Computed values

r²SCAN+rVV10 predicts that scheelite-type europium(II) tungstate has a total magnetic moment of 7.00 μB/formula unit.
GGA-PBE predicts that CoAg in Fdd2, orthorhombic (remark: another spin order may be lower) has a total magnetic moment of 1.68 μB/formula unit.